First-principles data

MgW4O12 [P1] by r²SCAN+U and HSE06 (remark: signs depend on the cell's orientation) => piezoelectric constant d31 -1.7 pC/N, piezoelectric constant d32 -4.5 pC/N, piezoelectric constant d33 4.4 pC/N, piezoelectric constant d34 -7.2 pC/N, piezoelectric constant d35 2.9 pC/N, piezoelectric constant d36 1.0 pC/N
BaLa2S4 [I-42d] by r²SCAN+rVV10 and r²SCAN (remark: signs depend on the cell's orientation) => piezoelectric constant d14 -11.6 pC/N, piezoelectric constant d36 -10.5 pC/N
LiMnBO3 [P-6] by r²SCAN+U and HSE06 (remark: signs depend on the cell's orientation) => piezoelectric constant d11 0.0 pC/N, piezoelectric constant d22 3.3 pC/N
AuF4 [Fdd2] by r²SCAN and HSE06 (remark: signs depend on the cell's orientation) => piezoelectric constant d15 4.2 pC/N, piezoelectric constant d24 3.9 pC/N, piezoelectric constant d31 -0.8 pC/N, piezoelectric constant d32 -0.6 pC/N, piezoelectric constant d33 -4.3 pC/N
CdSb2 [Pna21] by r²SCAN+rVV10 and r²SCAN (remark: signs depend on the cell's orientation) => piezoelectric constant d15 0.0 pC/N, piezoelectric constant d24 -1.8 pC/N, piezoelectric constant d31 -0.1 pC/N, piezoelectric constant d32 -3.5 pC/N, piezoelectric constant d33 2.8 pC/N
Ga5O7(OH) [P63mc] by r2SCAN meta-GGA (remark: signs depend on the cell's orientation) => piezoelectric constant d15 7.2 pC/N, piezoelectric constant d31 0.5 pC/N, piezoelectric constant d33 -0.2 pC/N
Cu3TaSe3S [R3m] by r2SCAN meta-GGA (remark: signs depend on the cell's orientation) => piezoelectric constant d15 3.1 pC/N, piezoelectric constant d22 1.9 pC/N, piezoelectric constant d31 1.6 pC/N, piezoelectric constant d33 -3.8 pC/N
Cu2ZnSiSe3S [Cm] by r2SCAN meta-GGA (remark: signs depend on the cell's orientation) => piezoelectric constant d11 -0.2 pC/N, piezoelectric constant d12 0.2 pC/N, piezoelectric constant d13 0.2 pC/N, piezoelectric constant d15 -0.4 pC/N, piezoelectric constant d24 1.2 pC/N, piezoelectric constant d26 0.4 pC/N
In2Te2Se [Cc] by r²SCAN+rVV10 and r²SCAN (remark: signs depend on the cell's orientation) => piezoelectric constant d11 -5.5 pC/N, piezoelectric constant d12 5.5 pC/N, piezoelectric constant d13 0.0 pC/N, piezoelectric constant d15 -7.7 pC/N, piezoelectric constant d24 7.4 pC/N, piezoelectric constant d26 8.5 pC/N
Hf2NiRuSb2 [I-42d] by r2SCAN meta-GGA (remark: signs depend on the cell's orientation) => piezoelectric constant d14 3.5 pC/N, piezoelectric constant d36 3.7 pC/N